Simulation summary

Q: What does r2SCAN give for NbSi$_{10}$W$_4$ (space group I4/mmm)?
A: The formation energy relative to the convex hull is 20 meV/atom, the atomization energy per atom is 6.00 eV per atom, the density of states at the Fermi energy is 0.15 per eV per atom, the unenhanced Sommerfeld coefficient γ is 5.4 mJ/(mol K²), the density ρ is 9.01 g/cc and the formation energy with SOC is -0.318 eV per atom.

Task: estimate the r2SCAN result for Co$_3$Dy$_4$Ga$_{16}$ (space group P4/mmm).
Answer: formation energy relative to the convex hull 0.0 meV/atom, density of states at the Fermi energy 0.16 per eV per atom, unenhanced Sommerfeld coefficient γ 9.0 mJ/(mol K²) and density ρ 8.25 g/cc

Q: What does r2SCAN give for Mg2ZrRh (space group P4mm)?
A: The formation energy relative to the convex hull is 57 meV/atom, the atomization energy per atom is 4.02 eV per atom, the density of states at the Fermi energy is 0.62 per eV per atom, the unenhanced Sommerfeld coefficient γ is 5.88 mJ/(mol K²) and the density ρ is 5.16 g/cc.

Q: What does r2SCAN give for TbRu2CP (space group Cmcm)?
A: The formation energy relative to the convex hull is 0.0 meV/atom, the density of states at the Fermi energy is 0.30 per eV per atom, the unenhanced Sommerfeld coefficient γ is 3.60 mJ/(mol K²) and the density ρ is 9.20 g/cc.